Computed values

Calculations on Sn (Cmmm) with PET-MAD-S 1.6 (machine-learned potential) (remark: doubtful) yield a cell volume V of 57.27 Å³ and a number of atoms in the cell of 2.
With DFT-PBE, we obtain for Mn2Ir5GeP2 (Pbam) a conventional cell volume of 292.0 Å³ and a number of formula units Z of 2.